DFT results

Crystal	Symmetry	Theory	Remark	Total spin moment [μB per formula unit]
Cr2AlGaS6	Cm	rVV10	another spin order may be lower	6.0
Mn3Rh2Se8	C2/m, #12	DFT (PBEsol)	not the ground state	10.81
HfVNi6	P-6m2	DFT (PBE)	another spin order may be lower	0.74
Ba2RuNbO6	P4/mmm, #123	rSCAN	another spin order may be lower	1.16